Computed values

When TiIr5 (Cmmm) is calculated with HSE06, the conventional cell volume is 169.0 Å³ and the number of atoms in the cell is 12.